1. I₄Re₆Se₇ (space group R3c), F replacing I (F_I), on the 18b lattice site at 0.07, 0.4, 0.95: HSE06 (0/-) level relative to the valence band maximum 2.15 eV, (0/-) level's depth below the conduction band minimum 0.34 eV
2. W-Pt-Ni compound WPt₂Ni (space group I4/mmm): EAM (force field) mean atomic volume 14.5 Å³ per atom
3. SrZrN₂ (strontium zirconium nitride) (space group R3̄m): derived from AMSET without the carriers' screening of phonons (r2SCAN's bands fitted to HSE06's, with spin-orbit coupling), and from the phonons' Boltzmann equation (r2SCAN) p-type zT_max at 600 K with κ_lat extrapolated from 300 K 0.171
4. Mn4Se5S (space group C2/m): r2SCAN net magnetization 0.89 T, spin polarization at EF 100 %
5. CuCr2O4 (space group I41/amd), (001) surface, ending in half a plane of Cu over Cr2O4, from the bulk band edges: r2SCAN surface electron affinity (EA) 4.64 eV
6. YbCu2 (space group Imma): r2SCAN spectral width of the hyperbolic regime 0.00 eV, average interband ε₂ between 800 and 2500 nm 50
7. Ta-Rh-Ga compound TaRhGa (space group Pnma): r2SCAN density of electronic states g(E) within roughly 0.4 eV on either side of the Fermi level 0.553 states/eV per atom
8. CaMg₂VF₈ (calcium magnesium vanadium fluoride) (space group Cmmm): HSE06 max abs(m) in V atomic spheres 2.28 μ_B
9. RbNdO₂ (rubidium neodymium oxide) (space group R3̄m): r2SCAN electric field gradient (EFG) Vzz at rubidium nuclei -9.63 ×10²¹ V/m², rubidium electric field gradient (EFG) asymmetry parameter 0.00, Rb quadrupolar coupling constant CQ (absolute value) 31.1 MHz, highest Rb NQR frequency 15.5 MHz, electric field gradient (EFG) Vzz at oxygen nuclei 0.55 ×10²¹ V/m², oxygen electric field gradient (EFG) asymmetry parameter 0.00
10. Sc-Mg-In compound Sc₅MgIn₂ (space group Amm2): r2SCAN C11 117 GPa, C12 44.3 GPa, C13 30.6 GPa, C22 96.5 GPa, C23 51.7 GPa, C33 114 GPa
11. AgNpBr₆ (silver neptunium bromide) (space group C2/m): r2SCAN+rVV10 net spin moment 0.25 μ_B/atom
12. LuYCr₂O₈ (lutetium yttrium chromium oxide) (space group F222): r2SCAN+U absolute difference between majority- and minority-spin VBM energies 2.09 eV, opposite-spin CBM relative to the overall CBM 0.66 eV
13. Al₄As₂O₉ (space group Pbam), electron carriers: HSE06 + spin-orbit coupling 900 K Seebeck coefficient when doped to 1e+18 carriers per cubic centimeter -616 μV K⁻¹, 900 K Seebeck coefficient when doped to 1e+19 carriers per cubic centimeter -418 μV K⁻¹, 900 K Seebeck coefficient when doped to 1e+20 carriers per cubic centimeter -227 μV K⁻¹, 900 K Seebeck coefficient when doped to 1e+21 carriers per cubic centimeter -82 μV K⁻¹
14. Na₂SrCeO₄ (sodium strontium cerium oxide) (space group P2/m): r2SCAN number of 5d electrons per cerium atom in filled states 1.5, occupied Ce 5d band center relative to the valence band maximum -1.96 eV, number of 4f electrons per cerium atom in filled states 0.9, occupied Ce 4f band center relative to the valence band maximum -0.77 eV, number of 2p electrons per oxygen atom in filled states 5.0, occupied O 2p band center relative to the valence band maximum -1.20 eV
15. PbMoF₅ (lead molybdenum fluoride) (space group C2/c): r2SCAN+U shifted to the HSE06 gap threshold energy for direct absorption of 1 per micrometer 4.40 eV, calculated absorption edge offset above Eg 0.62 eV, threshold energy for direct absorption of 10 per micrometer 5.84 eV, α_dir(589 nm) 0.00 per μm, ideal solar conversion efficiency of a 0.5 micron thick PV cell without phonon-assisted absorption 0.0 %
16. C14 Laves phase Re₂Tb: r2SCAN maximum ρλ over the transport axes 15.0 ×10⁻¹⁶ Ω m²